crystal	symmetry	system	functional	remark	result
Ta3SBr7	Cm	under uniaxial strain of -3% in the [010] direction	HSE12	-	calculated direct band gap 1.952 eV; median photon energy hν for optical transitions 6.958 eV
CdHg2TeSSe	P21	-	r²SCAN	without LO-TO splitting	maximum zone-center phonon frequency (no LO-TO splitting) 262 cm^-1
Ga2GeO5	Pnnm	-	r²SCANh	-	calculated band gap E_g 4.3 eV
RbUTiTe5	Pmma	-	HSE06	-	calculated band gap E_g 0.0 eV
C32H36N2O4S2	P-1	-	r²SCAN+rVV10	-	density-of-states mass of conduction electrons 4.1 m_e; conduction-band effective DOS at 300 K 2.1e+20 cm^-3; E_CB2 − E_CB1 0.57 eV; effective mass (holes) 3.1 m_e; DOS effective mass m*_DOS (holes) 5.0 m_e; valence-band effective DOS at 300 K 2.8e+20 cm^-3
C6H14Cl2CuN6O4	P21/c	-	r²SCAN+rVV10	-	magnetization 0.037 T
Pd15AgSn4	P4/mmm	-	HSE06	-	average DOS within approximately ±0.4 eV of the Fermi level 0.416 states/eV per atom
TiIr	Cmmm	under biaxial strain of +1.5% in the (001) plane	HSE06	-	minimum optical phonon frequency ω_min at the Γ point (imaginary modes negative) 104.5 cm^-1
La substituting for Ti at the interface between Ti3SiC2(0001) and 4H-SiC(0001)	-	3.05×10¹⁴ cm⁻²	HSE06	a lone dopant may differ; an idealized interface; the same calculation in r2SCAN failed its lab check on Si and Ge	interfacial segregation energy relative to bulk Ti3SiC2 0.46 eV; ΔSBH for electrons (doped − undoped) 0.53 eV
C6H8N2Se2	P21/c	-	LDA	-	calculated band gap E_g 0.0 eV
ordered Ga0.75Al0.25Sb	Amm2	+2.4% uniaxial deformation along [001], cell otherwise fixed	PET-OMAD-S (machine-learned potential)	-	E_strained − E_unstrained 3.664 meV atom⁻¹; uniaxial tensile stress (negative in compression) 1.701 GPa
Ti6Mn3TlIn2	Cmmm	-	r²SCAN	-	average DOS within approximately ±0.4 eV of the Fermi level 0.534 states/eV per atom; highest phonon frequency at q = 0 for the cell used in the calculation 303.6 cm^-1; ΔH_mix relative to Ti2MnIn (P4/mmm) and Ti2MnTl (P4/mmm) 1.230 meV atom⁻¹
InGa6N5As2	R3m	-	PBEsol	-	heat of formation -0.3 eV atom⁻¹
Na2ZrSb2Se6	C2/m	-	r²SCAN+rVV10	-	b-axis hole mass m_h,b 0.14 m_e; hole eff. mass (7° from a) 0.32 m_e; hole eff. mass (7° from ab-plane normal) 2.1 m_e
m-zirconia	-	pair made of a La dopant on a Zr site and a N dopant on an O site	HSE06	the host may rearrange around La_Zr–N_O(+6); La_Zr–N_O(+6) may not be converged; the host may rearrange around La_Zr(+2)	binding energy E_b (energy released on pairing) for Fermi level at the host's own trapped hole's level 1.21 eV
La2ScInO6	P21/c	9 GPa	r²SCANh	-	calculated direct band gap 5.587 eV